Compound; Space group; Theory; AFQMC cohesive energy [eV per atom]; Fraction of the cohesive energy due to electron correlation [%]
orthorhombic MgAl2GeN4; Pmn2_1; AFQMC on cohesion (with the RPA's size correction); 5.21; 38.7